Simulation summary

Q: What does rev-vdW-DF2 give for Bi2S2Te in Pnma, #62?
A: The density is 7.15 g/cm³ and the energy above competing phases is 43 meV/atom.

Q: What does r2SCAN+rVV10 give for cubic TiN(100) on top of orthorhombic Zn2SnO4(001) [spinel (100)] (remark: this method failed a lab check: work of separation)?
A: The work of separation is 2.61 J/m².

Task: estimate the r2SCAN+rVV10 result for rhombohedral RbSmSe2(10-14) on top of tetragonal InGaAs2(100) [zincblende (110)].
Answer: work of separation 0.59 J/m², shortest distance across 2.73 Å and interface dipole -1.19 eV

Task: estimate the DFT-r2SCAN result for intermetallic MnFe2Ru in I4/mmm, #139.
Answer: mean Bader charge (Mn) 0.51 e, mean Bader charge (Fe) 0.17 e and mean Bader charge (Ru) -0.85 e